- CaRh3GaGe (P-6m2): r²SCAN+D3(BJ)-ATM+SOC E_f -0.7 eV per atom
- AcFN (C2/m, no. 12): r2SCAN E_f -2.6 eV per atom